Calculated properties

* Ca2PbP2 [P-4m2, No. 115]: DFT (LDA) conventional cell volume 124.2 Å³, number of formula units Z 1
* SrYPd [P21/c]: DFT-r2SCAN conventional cell volume (12 atoms) 363.4 Å³
* RhSiP [Pmn21, No. 31]: DFT-r2SCAN conventional cell volume 89.82 Å³, number of atoms in the cell 6, volume per atom 14.97 Å³
* In2GeSe4 [I222, No. 23]: r2SCAN+rVV10 conventional cell volume (14 atoms) 405.6 Å³, volume per atom 28.97 Å³
* TiMoS2Te2 [P3m1]: r2SCAN+D3(BJ) conventional cell volume (Z = 1) 133.0 Å³, volume per atom 22.16 Å³
* CeCdCuO4 [I4mm]: SevenNet-0 (machine-learned potential) conventional cell volume 179.9 Å³, number of atoms in the cell 14
* lithium thioindate [P3m1, No. 156]: MACE-MPA-0 (machine-learned potential) conventional cell volume 94.83 Å³, number of atoms in the cell 4, volume per atom 23.71 Å³
* HfVO4 [Cmmm, No. 65]: DFT-PBEsol conventional cell volume 132.5 Å³, number of formula units Z 2